Calculated properties

At the r2SCAN+U level, KEuFeO3 [Cmcm] shows a net magnetization of 0.22 T and a spin polarization at E_F of 100 %.

According to r2SCAN+U, NaMn3V4O12 [C2/m] has a net magnetization of 1.05 T and a spin polarization at E_F of 100 %.